r2SCAN run on Sr5Pd2Au2 (Cmce) finished: elastic modulus c44 = 18.9 GPa, elastic modulus c55 = 11.0 GPa, elastic modulus c66 = -0.3 GPa
r2SCAN+U run on double perovskite MnNiO6Sm2 finished: elastic modulus c44 = 109 GPa, elastic modulus c55 = 90.3 GPa, elastic modulus c66 = 96.3 GPa, elastic modulus c15 = 0.7 GPa, elastic modulus c25 = -8.2 GPa, elastic modulus c35 = 9.6 GPa
r2SCAN run on Al2Au2MgSc (P-3m1) finished: elastic modulus c11 = 218 GPa, elastic modulus c12 = 84.8 GPa, elastic modulus c13 = 49.8 GPa, elastic modulus c33 = 117 GPa, elastic modulus c44 = 31.8 GPa, elastic modulus c14 = -6.7 GPa
r2SCAN+rVV10 run on C7H13N3O3 (P21) finished: elastic modulus c11 = 28.2 GPa, elastic modulus c12 = 4.8 GPa, elastic modulus c13 = 11.1 GPa, elastic modulus c22 = 22.7 GPa, elastic modulus c23 = 7.8 GPa, elastic modulus c33 = 43.0 GPa
r2SCAN run on Tm5Ir2 (C2/c) finished: elastic modulus c46 = -5.6 GPa
r2SCAN run on Ga4Ni6Y (P-6m2) finished: elastic modulus c11 = 204 GPa, elastic modulus c12 = 133 GPa, elastic modulus c13 = 120 GPa, elastic modulus c33 = 213 GPa, elastic modulus c44 = 59.5 GPa
r2SCAN run on Fe6P4Zn (Amm2) finished: elastic modulus c11 = 161 GPa, elastic modulus c12 = 92.2 GPa, elastic modulus c13 = 61.4 GPa, elastic modulus c22 = 251 GPa, elastic modulus c23 = 99.2 GPa, elastic modulus c33 = 225 GPa
r2SCAN run on Ti3As (P42/n) finished: elastic modulus c16 = -2.8 GPa
r2SCAN+rVV10 run on C2H6N8O5 (P-1) finished: elastic modulus c45 = -2.3 GPa, elastic modulus c46 = -0.2 GPa, elastic modulus c56 = 0.1 GPa
r2SCAN+U+rVV10 run on KFeCl4 (potassium tetrachloridoferrate(III)) (Pnna) finished: elastic modulus c44 = 3.2 GPa, elastic modulus c55 = 4.8 GPa, elastic modulus c66 = 11.4 GPa
r2SCAN+rVV10 run on Au2Ba3Sr (C2/m) finished: elastic modulus c11 = 20.1 GPa, elastic modulus c12 = 10.5 GPa, elastic modulus c13 = 9.4 GPa, elastic modulus c22 = 24.7 GPa, elastic modulus c23 = 8.6 GPa, elastic modulus c33 = 22.7 GPa
r2SCAN run on PdPt2F9 (C2) finished: elastic modulus c44 = 5.1 GPa, elastic modulus c55 = 42.5 GPa, elastic modulus c66 = 16.4 GPa, elastic modulus c15 = 22.6 GPa, elastic modulus c25 = -7.3 GPa, elastic modulus c35 = 9.4 GPa